First-principles data

LiTaO3 [Pnma], (011) surface, ending in O over half a plane of Li and TaO by r2SCAN → change in distance of the outermost O atoms from the slab midplane on relaxation -0.14 Å
tetragonal GeSe2 [No. 122], Bi_{Se}, on 1 of 32 sublattice sites by LDA → net spin magnetisation per cell 1 μ_B, maximum local spin moment 0.244 μ_B
trigonal KLiZnO2 [No. 156] by HSE06 → theoretical band-gap energy 3.48 eV
Ta3Si/a-HfO2 interface by r2SCAN with HSE06 band edges (remark: a learned potential made the glass; doubtful) → φ_Bp 4.058 eV